Simulation summary

r2SCAN and HSE06 run on LiSr3RuO6 (space group R-3c) finished: highest longitudinal-optic (LO) polar mode frequency = 687 cm⁻¹
DFT (r2SCAN) run on BaO (space group #194) finished: highest longitudinal-optic (LO) polar mode frequency = 417 cm⁻¹ [lab value: BaO (cubic, Fm-3m): zone-centre LO phonon = 425 cm⁻¹]